Task: estimate the GFN1-xTB (tight binding) result for BAs (space group P63/mmc).
Answer: cell volume 68.47 Å³, number of atoms in the cell 4 and volume per atom 17.12 Å³

Q: What does rev-vdW-DF2 give for chalcanthite (CuSO4·5H2O)?
A: The unit-cell volume (Z = 2) is 362.0 Å³.

Q: What does r²SCAN give for Sn3Au (space group I-42m, #121)?
A: The conventional cell volume is 796.8 Å³ and the number of formula units Z is 8.

Q: What does r²SCAN give for GaPd9Mn2 (space group P4/mmm, #123)?
A: The unit cell volume (Z = 1) is 177.2 Å³.

Q: What does r²SCAN+D3(BJ) give for Li2H6PtO6 (space group P-3, #147)?
A: The unit cell volume (Z = 1) is 107.1 Å³.

Task: estimate the rVV10 result for C2N4O4Se3 (space group C2/c, #15).
Answer: conventional cell volume 824.9 Å³ and number of atoms in the cell 52

Q: What does r²SCANh give for MnBe7Ag16Ge8S32 (space group I-4, #82)?
A: The unit cell volume (128 atoms) is 2565 Å³.

Task: estimate the PET-MAD-S 1.6 (machine-learned potential) result for Hg5S3Se2 (space group R3m, #160).
Answer: cell volume (hexagonal axes) 827.3 Å³, number of formula units Z 3 and volume per atom 27.58 Å³

Task: estimate the PET-OMAD-S (machine-learned potential) result for In2Al2NPAs2 (space group Pmm2, #25).
Answer: unit cell volume 167.1 Å³ and number of formula units Z 1

Q: What does r²SCAN+D3(BJ) give for CdAsSe3 (space group R-3, #148)?
A: The unit cell volume (hexagonal axes, 30 atoms) is 772.5 Å³ and the volume per atom is 25.75 Å³.

Q: What does MACE-MPA-0+D3(BJ) (machine-learned potential) give for reidite (zirconium silicate)?
A: The volume of the unit cell is 242.1 Å³ and the number of formula units Z is 4.

Task: estimate the PET-MAD-S 1.6 (machine-learned potential) result for La2Be3As2P2 (space group Amm2, #38).
Answer: conventional cell volume (Z = 2) 416.4 Å³